Simulation summary

crystal & space group & theory & remark & result \\
\hline
ZnMn3O7·3H2O & R-3 & r²SCAN+U+rVV10 & - & average manganese spin moment with its induced spin polarisation included 3 μB \\
Au2Pd9Pt & P4/mmm & r2SCAN meta-GGA & - & average platinum spin moment with its induced spin polarisation included 0.47 μB \\
perovskite CrO3Pr & - & r2SCAN meta-GGA & - & average chromium spin moment with its induced spin polarisation included 2.93 μB \\
GdVO4 & I41/a & r2SCAN meta-GGA & - & average gadolinium spin moment with its induced spin polarisation included 7 μB \\
CrF6Nb & I4/mmm & r²SCAN+U & - & average chromium spin moment with its induced spin polarisation included 4 μB; average niobium spin moment with its induced spin polarisation included 1 μB \\
CuLiO9P3 & P212121 & r²SCAN+U & - & average copper spin moment with its induced spin polarisation included 1 μB \\
FeRu2(CO)6Cl6·8H2O & P-1 & r²SCAN+U+rVV10 & - & average iron spin moment with its induced spin polarisation included 4 μB \\
rock-salt CrN & Fm-3m & r2SCAN meta-GGA & With all its spins parallel, the crystal lies 249 meV per spin above this order in r2SCAN, which is far more than in the model. So its spins don't follow the model, and none of these values can be relied on & average chromium spin moment with its induced spin polarisation included 2.67 μB \\
GaInIrO6 & P-31c & r2SCAN meta-GGA & - & average iridium spin moment with its induced spin polarisation included 2.64 μB \\
Mn3O6Te & R-3 & r²SCAN+U & - & average manganese spin moment with its induced spin polarisation included 5 μB \\
F6Ge2Mn & C2/c & r²SCAN+U+rVV10 & - & average manganese spin moment with its induced spin polarisation included 5 μB \\
Sr2WMoO6 & P21/c & r2SCAN meta-GGA & - & average tungsten spin moment with its induced spin polarisation included 0.76 μB; average molybdenum spin moment with its induced spin polarisation included 2.39 μB \\
C12H12MnN10O2 & P21/c & r²SCAN+rVV10 & - & average manganese spin moment with its induced spin polarisation included 5 μB \\
MoBr3Cl & C2/m & r2SCAN meta-GGA & - & average molybdenum spin moment with its induced spin polarisation included 2 μB \\
CrSnV6 & Pm-3 & r2SCAN meta-GGA & - & average vanadium spin moment with its induced spin polarisation included 0.37 μB; average chromium spin moment with its induced spin polarisation included 2.15 μB \\
CuFeO7V2 & C2 & r²SCAN+U & - & average iron spin moment with its induced spin polarisation included 5 μB \\